Calculated properties

| Compound | Symmetry | Case | Method | Remark | Result |
|---|---|---|---|---|---|
| BiGa2S4 | P4/nnc | electrons | HSE06 + SOC | - | S (300 K, doping 1e+18 cm⁻³) -662 μV K⁻¹; S (300 K, doping 1e+19 cm⁻³) -463 μV K⁻¹; S (300 K, doping 1e+20 cm⁻³) -263 μV K⁻¹; S (300 K, doping 1e+21 cm⁻³) -56 μV K⁻¹ |
| orthorhombic strontium hafnate | Pnma | hole transport | HSE06 + SOC | - | S (300 K, doping 1e+18 cm⁻³) 770 μV K⁻¹; S (300 K, doping 1e+19 cm⁻³) 572 μV K⁻¹; S (300 K, doping 1e+20 cm⁻³) 379 μV K⁻¹; S (300 K, doping 1e+21 cm⁻³) 200 μV K⁻¹ |
| HgCd2Te3 | Cc | hole transport | r2SCAN + SOC | The undoped crystal's own electrons and holes change the coefficient by 10 μV/K or more up to 10¹⁸ per cm³ at 600 K and up to 10¹⁹ at 900 K, and the second set's often at heavier doping and lower temperature too. Those values, of which some even have their sign reversed, hang on the gap, and on giving electrons and holes the same relaxation time. r2SCAN usually makes a gap too narrow. HSE06 gives these bands a gap of 0.72 eV | S (300 K, doping 1e+18 cm⁻³) 454 μV K⁻¹; S (300 K, doping 1e+19 cm⁻³) 260 μV K⁻¹; S (300 K, doping 1e+20 cm⁻³) 99 μV K⁻¹; S (300 K, doping 1e+21 cm⁻³) 28 μV K⁻¹ |
| Sb2Se2S | R3m | holes | r2SCAN + SOC | The undoped crystal's own electrons and holes change the coefficient by 10 μV/K or more up to 10¹⁸ per cm³ at 600 K and up to 10¹⁹ at 900 K, and the second set's often at heavier doping and lower temperature too. Those values hang on the gap, and on giving electrons and holes the same relaxation time. r2SCAN usually makes a gap too narrow. HSE06 gives these bands a gap of 0.55 eV | S (300 K, doping 1e+18 cm⁻³) 504 μV K⁻¹; S (300 K, doping 1e+19 cm⁻³) 319 μV K⁻¹; S (300 K, doping 1e+20 cm⁻³) 178 μV K⁻¹; S (300 K, doping 1e+21 cm⁻³) 56 μV K⁻¹ |
| β-BaZn2As2 | I4/mmm | conduction electrons | HSE06 + SOC | - | S (300 K, doping 1e+18 cm⁻³) -353 μV K⁻¹; S (300 K, doping 1e+19 cm⁻³) -168 μV K⁻¹; S (300 K, doping 1e+20 cm⁻³) -48 μV K⁻¹ |
| Ag2HgSiTe3Se | Cm | hole transport | HSE06 + SOC | - | S (300 K, doping 1e+18 cm⁻³) 364 μV K⁻¹; S (300 K, doping 1e+19 cm⁻³) 186 μV K⁻¹; S (300 K, doping 1e+20 cm⁻³) 76 μV K⁻¹; S (300 K, doping 1e+21 cm⁻³) 42 μV K⁻¹ |
| Ag2CdSiSe3S | Cm | hole transport | HSE06 + SOC | - | S (300 K, doping 1e+18 cm⁻³) 524 μV K⁻¹; S (300 K, doping 1e+19 cm⁻³) 329 μV K⁻¹; S (300 K, doping 1e+20 cm⁻³) 159 μV K⁻¹; S (300 K, doping 1e+21 cm⁻³) 60 μV K⁻¹ |
| Y2Pt2O7 | Fd-3m | hole transport | HSE06 + SOC | The holes are so heavy that they may hop rather than move in bands, which the calculation assumes | S (300 K, doping 1e+18 cm⁻³) 771 μV K⁻¹; S (300 K, doping 1e+19 cm⁻³) 573 μV K⁻¹; S (300 K, doping 1e+20 cm⁻³) 375 μV K⁻¹; S (300 K, doping 1e+21 cm⁻³) 186 μV K⁻¹ |
| MgCd2O3 | Cmc21 | holes | r2SCAN + SOC | The undoped crystal's own electrons and holes change the coefficient by 10 μV/K or more up to 10¹⁸ per cm³ at 900 K, and the second set's often at heavier doping and lower temperature too. Those values hang on the gap, and on giving electrons and holes the same relaxation time. r2SCAN usually makes a gap too narrow. HSE06 gives these bands a gap of 2.27 eV | S (300 K, doping 1e+18 cm⁻³) 668 μV K⁻¹; S (300 K, doping 1e+19 cm⁻³) 471 μV K⁻¹; S (300 K, doping 1e+20 cm⁻³) 282 μV K⁻¹; S (300 K, doping 1e+21 cm⁻³) 128 μV K⁻¹ |
| CaBi2F12 | P-1 | holes | r2SCAN + SOC | The holes are so heavy that they may hop rather than move in bands, which the calculation assumes | S (300 K, doping 1e+18 cm⁻³) 868 μV K⁻¹; S (300 K, doping 1e+19 cm⁻³) 670 μV K⁻¹; S (300 K, doping 1e+20 cm⁻³) 472 μV K⁻¹; S (300 K, doping 1e+21 cm⁻³) 275 μV K⁻¹ |
| LaPdScSe3 | P21/m | hole transport | r2SCAN + SOC | The undoped crystal's own electrons and holes change the coefficient by 10 μV/K or more up to 10²⁰ per cm³ at 300 K, up to 10²⁰ at 600 K and up to 10²⁰ at 900 K, and the second set's often at heavier doping and lower temperature too. Those values, of which some even have their sign reversed, hang on the overlap, and on giving electrons and holes the same relaxation time. r2SCAN can close a real gap. HSE06 gives these bands a gap of 0.21 eV | S (300 K, doping 1e+18 cm⁻³) -18 μV K⁻¹; S (300 K, doping 1e+19 cm⁻³) -5 μV K⁻¹; S (300 K, doping 1e+20 cm⁻³) 72 μV K⁻¹ |
| rubidium tetrachloroaurate (RbAuCl4) | C2/c | hole transport | r2SCAN + SOC | The holes are so heavy that they may hop rather than move in bands, which the calculation assumes | S (300 K, doping 1e+18 cm⁻³) 734 μV K⁻¹; S (300 K, doping 1e+19 cm⁻³) 536 μV K⁻¹; S (300 K, doping 1e+20 cm⁻³) 341 μV K⁻¹; S (300 K, doping 1e+21 cm⁻³) 158 μV K⁻¹ |